Computed values

DFT-r2SCAN predicts that intermetallic Mn2Pd (space group I4/mmm) has a density of 8.05 g/cm^3, an energy relative to competing phases of 21 meV/atom, an E_coh of 3.86 eV atom⁻¹ and an electronic DOS g(EF) of 0.67 per eV per atom.

r2SCAN+rVV10 predicts that amorphous Ge29Si35Se36 (remark: a learned potential made the glass) has a density of 3.98 g/cm^3.

r2SCAN+rVV10 predicts that ReSe2Te4Ti2 (space group P3m1) has a density of 6.812 g/cm^3, a mean NN distance of 2.683 Å, a length of lattice vector a of 3.616 Å, a cell length c of 20.46 Å and a Re-site bond length averaged over the 6 nearest neighbours of 2.693 Å.

r2SCAN+rVV10 predicts that the silver tin telluride AgSn3Te4 (space group P2/c) has a density of 6.88 g/cm^3, an energy relative to competing phases of 18 meV/atom, an E_coh of 3.18 eV atom⁻¹ and an electronic DOS g(EF) of 0.43 per eV per atom.